K contact to CdSe(101̄0) | r2SCAN | interfacial energy γ: -2.37 J m⁻²
ZrSi₂ contact to InAs(110) | r2SCAN | interfacial energy γ: 0.11 J m⁻²